DFT results

Formula; Symmetry; Functional; Result
KLu2AuO4; P-3m1; r²SCAN+rVV10; "cell volume V 121.6 Å³; number of atoms in the cell 8"
Ga3As2Sb; I-4m2; DFT (PBE); cell volume V (12 atoms) 311.0 Å³
NaHg2GaSe3S; Cm; r2SCAN meta-GGA; "cell volume V 434.6 Å³; number of formula units Z 2"
FeCo3PtNi3; P4mm; DFT (PBE); cell volume V (Z = 1) 93.48 Å³
Y2VAu3; R-3m; r2SCAN meta-GGA; "cell volume V (hexagonal axes) 373.7 Å³; number of formula units Z 3"
NaTa12Nb4W5TeSe; P4mm; r2SCAN meta-GGA; "cell volume V 432.2 Å³; number of formula units Z 1"
GeSiO4; I-4; r2SCAN meta-GGA; "cell volume V 184.0 Å³; number of formula units Z 2"
KLa3Te4; R-3m; r²SCAN+rVV10; "cell volume V (hexagonal axes) 861.4 Å³; number of formula units Z 3"
HoCuSnCl6; P3; r2SCAN meta-GGA; cell volume V (9 atoms) 263.6 Å³
NaO2Cl; C2/c; DFT (PBEsol); "cell volume V 240.7 Å³; number of formula units Z 4"
LuTaSe4; P2/c; PET-OMat-S (machine-learned potential); "cell volume V 297.9 Å³; number of atoms in the cell 12"
P5S; Pm; r2SCAN meta-GGA; "cell volume V 277.3 Å³; number of atoms in the cell 12"
aluminum niobate; Cmmm; DFT (PBEsol); "cell volume V 123.8 Å³; number of atoms in the cell 12"
HfZrMo4; F-43m; DFT (PBEsol); "cell volume V 424.1 Å³; number of formula units Z 4; volume per atom 17.67 Å³"
HgSe2; P3_121; r2SCAN meta-GGA; "cell volume V 252.0 Å³; number of atoms in the cell 9; volume per atom 28.00 Å³"
Ba4InC6H4; P-3m1; r²SCAN+rVV10; cell volume V (15 atoms) 289.5 Å³
Mg4S2SeTe; P2/m; DFT (PBE); cell volume V (8 atoms) 170.0 Å³
Ag3Zn; Pm-3m; DFT (PBEsol); "cell volume V 63.96 Å³; number of atoms in the cell 4"
YInGa2N4; I-4; mBEEF; "cell volume V 222.8 Å³; number of formula units Z 2; volume per atom 13.92 Å³"
SrAu3Al2; P6/mmm; DFT (PBEsol); "cell volume V (6 atoms) 119.9 Å³; volume per atom 19.98 Å³"
AgCuSn; I4/mmm; DFT (PBE); cell volume V (12 atoms) 228.4 Å³
sodium hexafluoroyttrate; Fm-3m; SCAN; cell volume V (Z = 4) 632.6 Å³
Ca4PdCu3; Pm; r2SCAN meta-GGA; "cell volume V 188.3 Å³; number of atoms in the cell 8"
C5H12Cl2N4OZn; P-1; r²SCAN+rVV10; cell volume V (50 atoms) 509.0 Å³